Simulation summary

HSE06 predicts that orthorhombic SrPbHf2O6 (space group No. 44) has a computed lowest direct bandgap of 4.83 eV, a computed Eg (with SOC) of 4.21 eV and a computed minimum vertical band gap in the presence of SOC of 4.34 eV. r2SCAN predicts that V3WIr4 (space group Cmmm) has an ε2^inter(3 eV) of 29 and an ε2^inter(5 eV) of 12. r²SCAN+rVV10 predicts that monoclinic Y4SnSbTe2 (space group No. 10) has a C_abs/V of a small sphere in water (400–700 nm) of 14 μm²/μm³ and a C_abs/V of a small sphere in water (700–1350 nm) of 6.5 μm²/μm³. r2SCAN gives monoclinic Hf4GeP7 (space group No. 6) a mean energy of the filled phosphorus 3p states measured from the Fermi level of -3.76 eV. r2SCAN predicts that hexagonal ditungsten trinitride (W2N3) (space group No. 193) has a formation enthalpy of -0.57 eV atom⁻¹. PBEsol gives orthorhombic Rb2K3LiO2Te (space group No. 25) a volume of 29.7 Å^3/atom. PET-OMat-S (machine-learned potential) gives tetragonal LaTiAlGe2 (space group No. 119) a softest optical mode frequency at q = 0 (negative if unstable) of 112.9 1/cm. r2SCAN predicts that Ho2ZnS4 (space group Pnma) (remark: 4f levels left out) has an energy above the convex hull of 16 meV/atom and a calculated density of 5.26 g cm⁻³. PET-OMat-S (machine-learned potential) gives cubic Ta7Ge (space group No. 200) (using the V7Ge cell parameters) a vL (polycrystal) of 6.191 km s⁻¹, an aggregate shear-wave velocity VS of 2.883 km s⁻¹ and a Debye characteristic temperature from elastic data of 405.9 K. DSH gives triclinic SrMg4AsP7 (space group No. 1) a computed energy gap of 1.50 eV. r2SCAN gives orthorhombic La2Mg4IrCu (space group No. 38) a real part ε1 of the complex permittivity for 633 nm light of -4.5 and an imaginary part of the relative permittivity at 633 nm of 22. r²SCAN+rVV10 shifted to the HSE06 gap predicts that orthorhombic K2AsTe2 (space group No. 62) has a computed offset of the absorption onset above the band gap of 0.10 eV, a direct absorption onset at α = 10 μm⁻¹ of 2.72 eV, a direct contribution to the absorption coefficient at 589 nm of 5.7 per μm and a η_max of an ideal 0.5 μm thick solar cell (direct transitions only) of 25.2 %. r2SCAN predicts that the (001) surface of Sc5Tc (space group C2/m) has a specific surface energy of 1.17 J m-2. PBEsol predicts that rhombohedral Nb2Cr3Mo (space group No. 166) (-0.5% biaxial strain parallel to (0001)) has a volume of 14.3 Å^3/atom. CHGNet 0.3.0 (machine-learned potential) predicts that stannite copper manganese tin selenide ((001)-plane biaxial strain: +2%, cell clamped out of plane) has a softest optical mode frequency at q = 0 (negative if unstable) of 22.22 1/cm. r²SCAN with HSE06 band edges predicts that a vacant oxygen site in matlockite-type neodymium oxide chloride (remark: further charges may be stable) has a zero-phonon transition energy for hole capture by the q = +1 defect of 3.20 eV and an avg. phonon energy (h⁺ capture at q = +1) of 35 meV. r2SCAN predicts that hexagonal ScHfSnC (space group No. 186) has an absolute value of eQV_zz/h at the hafnium nucleus of 842 MHz, a Hf NQR frequency ν_NQR (highest line) of 180 MHz, an electric field gradient Vzz at Sn of -33.3 ×10²¹ V/m², an asymmetry parameter of the electric field gradient at Sn of 0.00, an electric field gradient Vzz at C of 0.39 ×10²¹ V/m² and an asymmetry parameter of the electric field gradient at C of 0.00. r2SCAN predicts that the (110) face of orthorhombic MgNb2O4 (space group No. 57) (Nb2O termination above 3 O) has a shift of the outer O atoms toward the vacuum, relative to the slab midplane of -0.18 Å and a shift of the outer Nb atoms toward the vacuum, relative to the slab midplane of 0.05 Å. r2SCAN gives tetragonal yttrium palladium borocarbide (YPd2B2C) (space group No. 139) a bulk elastic modulus of 183 GPa. HSE06 gives trigonal Cs2PtHgH6 (space group No. 164) a computed energy gap of 3.25 eV. HSE06+SOC gives BaCa2Bi2 (space group P-3m1) a thermoelectric power of the undoped crystal parallel to the a axis at 600 K of -648 uV/K, a thermoelectric power of the undoped crystal parallel to the a axis at 900 K of -462 uV/K and a thermoelectric power of the undoped crystal parallel to the c axis at 600 K of 292 uV/K. r²SCAN+rVV10 with HSE06 band edges gives Zr on La's site in rock-salt LaP (space group Fm-3m) (in the growth that favours it most) an E_f(q = +1, EF = E_VBM) of 0.16 eV and an E_f(q = 0, EF = E_VBM) of 0.29 eV. r²SCAN with HSE06 band edges gives a ZrOs2/6H-SiC(0001) Schottky contact (remark: this method failed its lab check) an n-type Schottky barrier of 0.83 eV and a p-type Schottky barrier of 2.08 eV. r2SCAN gives orthorhombic Y2Rh3Al5 (space group No. 36) a volume of 17.7 Å^3/atom. r²SCAN+rVV10 gives monoclinic Mo2Se3S4 (space group No. 5) a calculated density of 4.43 g cm⁻³, a signed distance to the hull of all other phases (positive above) of 38 meV/atom and a cohesive energy of 4.21 eV atom⁻¹. r2SCAN predicts that LaMn6Al6 (space group Imm2) has a normalized volume derivative of the magnetic moment, (V/M)(dM/dV) of 0.95 and a bulk modulus B of 78.5 GPa. r²SCAN+rVV10 gives Sr(0001) grown on LaVO4(001) a minimum interfacial distance of 2.38 Å and an interface dipole Δ of -1.24 eV. r²SCAN+D3(BJ)+SOC predicts that a neutral vacant hafnium site (next to 2 S and 4 Se) in a sheet of Hf2TaSSe5 (27 atoms per supercell, pure elements as reference) (remark: doubtful: it includes the strain energy of another functional's geometry) has a formation energy E_f of 5.37 eV. r2SCAN gives tetragonal Mg3Au2Ga (space group No. 123) a plasma frequency ωp of 8.16 eV, an rms electron group velocity at EF of 12.8 ×10⁵ m/s, a ρ0 × λ of 9.84 ×10⁻¹⁶ Ω m², an ωp,min of 7.97 eV, a ħω_p (max) of 8.25 eV and a ρ × λ (best axis) of 9.66 ×10⁻¹⁶ Ω m². HLE16 gives Sr3In2O6 (space group I4/mmm) a directional harmonic mean hole mass ⟨1/mh*⟩⁻¹ of 1.475 mₑ. r2SCAN gives cubic Fe3Ge (space group No. 225) (spin-polarized, FM) (remark: doubtful) a formation enthalpy of -0.03 eV atom⁻¹. EAM (force field) gives orthorhombic Co4Cu3Ni (space group No. 71) a softest optical mode frequency at q = 0 (negative if unstable) of 140.2 1/cm.